| Crystal | Space group | Method | Result |
|---|---|---|---|
| NbNi14Sn | P4/mmm | r²SCAN | electron occupation of the 4d subshell per niobium atom 4.4; barycentre of the filled part of the Nb 4d band referenced to the Fermi energy -3.44 eV; electron occupation of the 3d subshell per nickel atom 8.8; barycentre of the filled part of the Ni 3d band referenced to the Fermi energy -2.18 eV; electron occupation of the 5s subshell per tin atom 1.4; barycentre of the filled part of the Sn 5s band referenced to the Fermi energy -9.17 eV |
| Mn₂Pd₈As | P4/mmm, tetragonal | r²SCAN | electron occupation of the 4p subshell per arsenic atom 3.4; barycentre of the filled part of the As 4p band referenced to the Fermi energy -5.01 eV |
| Y₆InAs₂Se₃ | C2/m, monoclinic | r2SCAN+rVV10 | electron occupation of the 4d subshell per yttrium atom 2.0; electron occupation of the 5s subshell per indium atom 1.2; barycentre of the filled part of the In 5s band referenced to the Fermi energy -5.59 eV; electron occupation of the 5p subshell per indium atom 2.5; barycentre of the filled part of the In 5p band referenced to the Fermi energy -1.25 eV; electron occupation of the 4s subshell per arsenic atom 1.5 |
| MoFeGa | P6̄2m, hexagonal | r²SCAN | electron occupation of the 4p subshell per gallium atom 2.4; barycentre of the filled part of the Ga 4p band referenced to the Fermi energy -3.81 eV |